Simulation summary

Gadolinium-155 Mössbauer spectra of tetragonal GdNi₉In₂ [P4/mbm, #127] was studied in r²SCAN, where its δ(Gd) relative to the SmPd₃ source equals 0.38 mm/s, its eQV_zz(Gd) equals -3.46 mm/s, its electric field gradient (EFG) V_zz at gadolinium nuclei equals -7.86 ×10²¹ V/m² and its EFG asymmetry (Gd) equals 0.00.
Within r²SCAN, the rhombohedral MgHf₂C(11-20) surface [R3m, #160] (4.9 Å slab) is found to have a surface energy γ of 2.13 J/m2.
tetragonal PbSb₂ [P4/nmm, #129] was studied in r²SCAN+rVV10, where its mean atomic volume equals 30.6 Å^3/atom.
orthorhombic ordered Zr₀.₇₅Ti₀.₂₅TaSi [Amm2, #38] was studied in GGA-PBEsol (remark: doubtful: it relaxed to a cell whose proportions differ from the given one's by over 8%), where its formation enthalpy equals -0.70 eV atom⁻¹.
monoclinic Sr₂SiTe₂S₂ [P2₁/m, #11] (temp. 600 K) was studied in r²SCAN+rVV10, where its lattice thermal conductivity along the a axis equals 0.60 W/(m K), its lattice thermal conductivity along [010] equals 0.63 W/(m K) and its κ_L,c equals 0.59 W/(m K).
Within r²SCAN, HfTa4Mn5 [P4/mmm] is found to have a ρλ product along the least favorable axis of 20.2 ×10⁻¹⁶ Ω m².
orthorhombic YZr₂ [Cmcm, #63] was studied in r²SCAN, where its bandwidth of hyperbolic dispersion equals 0.00 eV and its mean imaginary dielectric constant ε₂ due to interband transitions at wavelengths of 800 to 2500 nm equals 46.
Within r²SCAN+rVV10 with HSE06 band edges, the YPt₂(100) [Fd-3m]/Ca₂Sn(001) [Pnma] interface (remark: this method failed a lab check: a barrier's change between two metals on one substrate) is found to have an n-type SBH of 0.519 eV and a p-type SBH of -0.139 eV.
cubic Hf₂CrIr [Fm-3m, #225] was studied in r²SCAN, where its Hf-site μ_spin magnitude (incl. SOC) equals 0.16 μB, its Cr-site μ_spin magnitude (incl. SOC) equals 1.35 μB and its total spin moment (SOC included) equals 0.90 μB per formula unit.
monoclinic FeO(SO₄) [C2/c, #15] was studied in HSE, where its maximum magnitude of the atomic-sphere moment μ(Fe) equals 3.30 μB and its maximum magnitude of the atomic-sphere moment μ(O) equals 0.24 μB.
tetragonal Ba₂Al [I4/mmm, #139] was studied in r²SCAN+rVV10, where its plasma frequency equals 2.61 eV, its Fermi-surface rms average of v_F equals 4.40 ×10⁵ m/s, its ρ_0λ product equals 33.1 ×10⁻¹⁶ Ω m², its smallest principal plasma frequency equals 1.77 eV, its highest plasma frequency ω_p in any direction equals 2.95 eV and its product of resistivity and electron mean free path along the most favourable axis equals 25.5 ×10⁻¹⁶ Ω m².
tetragonal ScNbFe₂ [P4/mmm, #123] was studied in r²SCAN, where its formation enthalpy equals 0.04 eV atom⁻¹.
AgMg(110) on a MoB₂(10−14) substrate was studied in r²SCAN+rVV10, where its ideal work of separation (W_sep) equals 2.64 J/m2, its work of adhesion W_ad (at most 2γ_metal) equals 2.18 J/m2, its wetting angle equals 0 ° and its interface spacing equals 1.93 Å.
hexagonal LaSc₃ [P-6m2, #187] was studied in r²SCAN, where its B_0 equals 44 GPa.
TiNb2B4 [Immm] was studied in r²SCAN, where its imaginary part of the interband dielectric function at 3 eV equals 17 and its imaginary part of the interband dielectric function at 5 eV equals 12.
Within r²SCAN, tetragonal Fe₃Al [P4/mmm, #123] is found to have an average Bader volume of Fe of 13.6 Å³ and an average Bader volume of Al of 8.0 Å³.
Within r²SCAN+rVV10, rhombohedral C₃₀H₄₁KO₆Si [R3m, #160] is found to have an electron mass m* in the basal (ab) plane of 34 m0.
monoclinic La₃Co₂Ga₃ [C2/m, #12] was studied in r²SCAN, where its elastic tensor component C11 equals 111 GPa, its elastic tensor component C12 equals 53.4 GPa, its elastic tensor component C13 equals 16.7 GPa, its elastic tensor component C22 equals 147 GPa, its elastic tensor component C23 equals 46.8 GPa and its elastic tensor component C33 equals 122 GPa.
Within r²SCAN, tetragonal LaPt₂AuSi [P4/nmm, #129] is found to have a R at λ = 450 nm of 43 %, a R at λ = 550 nm of 38 %, a R at λ = 633 nm of 43 % and a R at λ = 650 nm of 46 %.
Within r²SCAN+SOC, hole transport in monoclinic Sr(SCN)₂ [C2/c, #15] is found to have a Seebeck coefficient (1e+18 cm⁻³ doping, 300 K) of 668 μV K⁻¹, a Seebeck coefficient (1e+19 cm⁻³ doping, 300 K) of 470 μV K⁻¹, a Seebeck coefficient (1e+20 cm⁻³ doping, 300 K) of 273 μV K⁻¹ and a Seebeck coefficient (1e+21 cm⁻³ doping, 300 K) of 95 μV K⁻¹.
Fe7GaAl4 [Cm] was studied in r²SCAN, where its mean atomic volume equals 12.7 Å^3/atom.
orthorhombic Dy₂SnS₅ [Pbam, #55] (temp. 600 K) was studied in r²SCAN, where its phonon frequency below which 50% of the heat is carried for a grain size of 100 nm equals 64 cm^-1 and its phonon frequency below which 90% of the heat is carried for a grain size of 100 nm equals 181 cm^-1.
Within r²SCAN, monoclinic La₄AgSe₇ [C2/m, #12] is found to have a DOS near E_F (about ±0.4 eV) of 0.069 states/eV per atom.
cubic Sc₂ZnGa [Fm-3m, #225] was studied in LDA (remark: without LO-TO splitting), where its highest-frequency Γ mode without LO–TO splitting equals 244 cm^-1.